Computed values

Tl$_{2}$C$_{2}$O$_{4}$ in No. 14 | r²SCAN+rVV10 | volume of the unit cell (16 atoms): 244.0 Å³
ordered GeAs$_{0.5}$P$_{0.5}$ in No. 109 | HSE06 | volume of the unit cell: 302.6 Å³ | number of atoms in the cell: 16
PdAgSn$_{4}$ in No. 123 | PET-OMAD-S (machine-learned potential) | volume of the unit cell (6 atoms): 141.2 Å³
CoPtAg2Al4 in P4mm | SevenNet-l3i5 (machine-learned potential) | volume of the unit cell (Z = 1): 119.4 Å³ | volume per atom: 14.93 Å³
FeIn$_{2}$O$_{4}$(OH) in No. 156 | r²SCAN+rVV10 | volume of the unit cell (9 atoms): 101.3 Å³
MgB2GeO6 in R-3 | r2SCAN | volume of the unit cell (hexagonal axes, 30 atoms): 260.5 Å³
Li$_{2}$O in No. 136 | PET-MAD-S 1.6 (machine-learned potential) | volume of the unit cell (6 atoms): 56.10 Å³
Zn$_{2}$Si in No. 71 | PBEsol | volume of the unit cell: 88.12 Å³ | number of formula units Z: 2